According to vdW-DF3-opt2, Ti3SiC2 MAX phase has an E_f of -0.9 eV per atom.

At the DFT-r2SCAN level, tetragonal SrRhAl4Si2 (P4/mmm, #123) shows a net spin moment of 0.0 μB per atom.